Within r2SCAN, Ti3HfCN3 (P4mm) is found to have a unit cell volume (Z = 1) of 82.42 Å³.

B6Bi (R-3m, #166) was studied in optB88-vdW, where its unit cell volume (hexagonal axes, 42 atoms) equals 459.7 Å³.

InHgO (Cmme, #67) was studied in PBEsol, where its unit cell volume (12 atoms) equals 238.0 Å³.

YAl2InN4 (Cmmm, #65) was studied in PET-MAD-S 1.6 (machine-learned potential), where its unit cell volume equals 180.0 Å³ and its number of formula units Z equals 2.